Simulation summary

Calculations on Na₃MgF₆ (space group R3̄, No. 148) with DFT-r2SCAN yield a unit cell volume (hexagonal axes) of 804.6 Å³ and a number of formula units Z of 6.
Calculations on As₅AlN₃P₃ (space group P3m1, No. 156) with PET-OMat-S (machine-learned potential) yield a unit cell volume (12 atoms) of 251.5 Å³.
With PET-OMat-S (machine-learned potential), we obtain for Ti2MnFe (space group Pm-3m) a unit cell volume (Z = 4) of 209.0 Å³.
With DFT-PBEsol, we obtain for V₇Co₆ (space group R3̄m, No. 166) a unit cell volume (hexagonal axes, Z = 3) of 449.1 Å³.
Calculations on AgTiAl₂ (space group P6̄m2, No. 187) with DFT-r2SCAN yield a unit cell volume of 65.18 Å³, a number of atoms in the cell of 4 and a volume per atom of 16.29 Å³.
Calculations on Sc2SbS5 (space group P-1) with r2SCAN+rVV10 yield a unit cell volume (Z = 2) of 360.5 Å³.
With DFT-r2SCAN, we obtain for Na₃B₄C₃₂ (space group P2/m, No. 10) a unit cell volume (Z = 1) of 453.2 Å³.
With DFT-HSE06, we obtain for hexagonal InGaO₃ a unit cell volume of 114.8 Å³ and a number of formula units Z of 2.